DFT results

When C16H14N4NiO6S4 [P-1] is calculated with r2SCAN+rVV10, the conduction-band effective mass at 4° to the b direction is 2.0 m₀, the me* (8° from [100]) is 3.9 m₀ and the electron effective mass me* at 5° from the (001) normal is 21 m₀.
When orthorhombic NdP5O14 is calculated with r2SCAN, the electron effective mass along [100] is 0.55 m₀, the electron m* (∥ b) is 0.59 m₀ and the c-axis electron effective mass is 0.60 m₀.
We ran r2SCAN+U on Fe2Ba3Ge4O14 [C2, no. 5] and found that its c-axis electron effective mass is 16 m₀ and its electron m* (∥ b) is 48 m₀.
We ran r2SCAN on Li3SrTcN3 [R-3] and found that its ab-plane effective electron mass is 1.5 m₀ and its c-axis electron effective mass is 3.6 m₀.
When TiBrCl2 [Amm2] is calculated with r2SCAN+U+rVV10, the electron effective mass along [100] is 4.0 m₀, the electron m* (∥ b) is 14 m₀ and the c-axis electron effective mass is 19 m₀.
When RbGeCl2F [P21/m, no. 11] is calculated with r2SCAN+rVV10, the electron m* (∥ b) is 1.4 m₀, the electron effective mass me* at 6° from c is 6.1 m₀ and the effective electron mass at 6° to the a* axis is 14 m₀.
When K6HBr3Cl2 [C2/m] is calculated with r2SCAN+rVV10, the electron effective mass me* at 17° from the (001) normal is 1.1 m₀, the me* (17° from [100]) is 1.2 m₀ and the electron m* (∥ b) is 1.5 m₀.
When C4H12BrN [P4/nmm, no. 129] is calculated with r2SCAN+rVV10, the ab-plane effective electron mass is 0.58 m₀ and the c-axis electron effective mass is 3.0 m₀.
We ran r2SCAN+rVV10 on Li2RbAsSe4 [I-42m, no. 121] and found that its ab-plane effective electron mass is 0.59 m₀ and its c-axis electron effective mass is 0.48 m₀.
We ran r2SCAN+rVV10 on C16H10N4O4 [P-1] and found that its conduction-band effective mass at 3° from [110] is 3.5 m₀ and its conduction-band effective mass at 11° from [1−10] is 44 m₀.
We ran r2SCAN on Np3AgLi2S8 [R3m, no. 160] and found that its ab-plane effective electron mass is 1.9 m₀ and its c-axis electron effective mass is 9.8 m₀.
We ran r2SCAN on Tl2Cu2Zr3S8 [C2/m] and found that its electron m* (∥ b) is 0.35 m₀, its electron effective mass me* at 15° from the (001) normal is 2.5 m₀ and its me* (15° from [100]) is 4.3 m₀.
We ran r2SCAN+rVV10 on PdCs2H2 [Pnnm, no. 58] and found that its electron m* (∥ b) is 0.59 m₀, its c-axis electron effective mass is 0.63 m₀ and its electron effective mass along [100] is 0.64 m₀.
When NaKCs2Se2 [Ibam, no. 72] is calculated with r2SCAN+rVV10, the electron effective mass along [100] is 0.28 m₀, the electron m* (∥ b) is 0.28 m₀ and the c-axis electron effective mass is 0.29 m₀.
We ran r2SCAN+rVV10 on C6H4ClIO [P21/c, no. 14] and found that its electron m* (∥ b) is 2.8 m₀, its electron effective mass me* at 6° from the (001) normal is 5.2 m₀ and its me* (6° from [100]) is 16 m₀.
We ran r2SCAN+rVV10 on C4H6ClN3Zn [P21/c, no. 14] and found that its conduction-band effective mass at 5° from [101] is 2.4 m₀, its electron m* (∥ b) is 4.4 m₀ and its conduction-band effective mass at 21° from [10−1] is 11 m₀.
When GdGeSbO6 [P312] is calculated with r2SCAN, the ab-plane effective electron mass is 0.39 m₀ and the c-axis electron effective mass is 0.47 m₀.
We ran r2SCAN+rVV10 on AlCuTe2 [Pm, no. 6] and found that its electron effective mass me* at 34° from c is 0.33 m₀, its electron m* (∥ b) is 0.59 m₀ and its effective electron mass at 34° to the a* axis is 0.74 m₀.
We ran r2SCAN+U+rVV10 on MnTl2LiCl5 [Cmc21, no. 36] and found that its electron effective mass along [100] is 0.32 m₀, its c-axis electron effective mass is 0.75 m₀ and its electron m* (∥ b) is 31 m₀.
We ran r2SCAN on Ti4Ca3SrO12 [Pm, no. 6] and found that its electron m* (∥ b) is 0.61 m₀, its conduction-band effective mass at 8° from [10−1] is 1.1 m₀ and its conduction-band effective mass at 8° from [101] is 1.3 m₀.
When Mn2RbCs3Br8 [P-3m1, no. 164] is calculated with r2SCAN+U+rVV10, the ab-plane effective electron mass is 0.46 m₀ and the c-axis electron effective mass is 0.51 m₀.
When MnKBr2Cl [P4/mmm, no. 123] is calculated with r2SCAN+U+rVV10, the ab-plane effective electron mass is 0.32 m₀ and the c-axis electron effective mass is 0.40 m₀.
When LuOAt [P4/nmm] is calculated with r2SCAN+rVV10, the ab-plane effective electron mass is 1.3 m₀ and the c-axis electron effective mass is 2.8 m₀.
In experiments on SiO2 (amorphous), the electron mass is 0.5 m_e (film, tunnelling effective mass, thermally grown thin oxide, Fowler-Nordheim tunnelling). When SiO2 [Ibam] is calculated with r2SCAN, the electron m* (∥ b) is 0.50 m₀, the c-axis electron effective mass is 0.52 m₀ and the electron effective mass along [100] is 0.52 m₀.
When PuLa3K4S8 [R-3m, no. 166] is calculated with r2SCAN+rVV10, the ab-plane effective electron mass is 7.6 m₀.
When BiCdBr [Cm] is calculated with r2SCAN+rVV10, the electron m* (∥ b) is 0.15 m₀, the effective electron mass at 7° to the a* axis is 0.22 m₀ and the electron effective mass me* at 7° from c is 0.35 m₀.
We ran r2SCAN on Pu2CeNa3S6 [C2/m, no. 12] and found that its electron m* (∥ b) is 8.1 m₀ and its electron effective mass along [100] is 13 m₀.
When Ca2AgGaF8 [Cmmm] is calculated with r2SCAN, the electron effective mass along [100] is 0.57 m₀, the c-axis electron effective mass is 0.63 m₀ and the electron m* (∥ b) is 0.68 m₀.
When MgBr2·6H2O [C2/m, no. 12] is calculated with r2SCAN+rVV10, the effective electron mass at 8° to the a* axis is 0.41 m₀ and the electron mass transverse to that direction is 0.43 m₀.
When Cs2NaInP2 [Ibam] is calculated with r2SCAN+rVV10, the electron effective mass along [100] is 0.41 m₀, the c-axis electron effective mass is 0.60 m₀ and the electron m* (∥ b) is 1.5 m₀.
When Gd6TeO12 [R-3, no. 148] is calculated with r2SCAN, the ab-plane effective electron mass is 0.81 m₀ and the c-axis electron effective mass is 1.2 m₀.
When Ag5PO4F2 [Amm2, no. 38] is calculated with r2SCAN, the electron effective mass along [100] is 0.34 m₀, the c-axis electron effective mass is 0.50 m₀ and the electron m* (∥ b) is 0.60 m₀.